ScMn6Sn4Ge2 in P6/mmm | r²SCAN | heat of formation -0.21 eV/atom
Sc2HfTaN4 in P4/mmm | r²SCAN | heat of formation -1.89 eV/atom
Y3CdN in Imma | r²SCAN | heat of formation -1.01 eV/atom
ordered Ni5Sn0.5Si0.5 in C2/m | N12 (remark: doubtful) | heat of formation -0.27 eV/atom